Simulation summary

Within MACE-MPA-0 (machine-learned potential), orthorhombic ScMnFe2Co2 (space group Imm2, #44) is found to have a unit cell volume (Z = 2) of 160.6 Å³ and a volume per atom of 13.38 Å³.
monoclinic Rb2CO3 (space group P21/c, #14) was studied in PET-MAD (a learned potential that was trained on r2SCAN), at its own relaxed structure and not DFT's, where its unit cell volume (Z = 4) equals 434.6 Å³.
trigonal MgCd2STe2 (space group P3m1, #156) was studied in PBEsol+SOC, where its unit cell volume equals 181.3 Å³ and its number of formula units Z equals 1.
MgPt5P (space group P4/mmm) was studied in r²SCAN, where its unit cell volume (7 atoms) equals 106.3 Å³.
Within PET-OMat-S (machine-learned potential), rhombohedral Sr3CaRh6Zn2 (space group R3m, #160) is found to have a unit cell volume (hexagonal axes) of 695.8 Å³, a number of atoms in the cell of 36 and a volume per atom of 19.33 Å³.
Within SevenNet-0 (machine-learned potential), monoclinic BaSr5Au4Zn4As8 (space group C2/m, #12) is found to have a unit cell volume (44 atoms) of 1106 Å³.
Within r²SCAN, Bi2Hf24Zr11Ge11O96 (space group C2) is found to have a unit cell volume (288 atoms) of 3174 Å³ and a volume per atom of 11.02 Å³.
orthorhombic RbCdVF6 (space group Imma, #74) was studied in r2SCAN+U, where its unit cell volume (36 atoms) equals 558.7 Å³ and its volume per atom equals 15.52 Å³.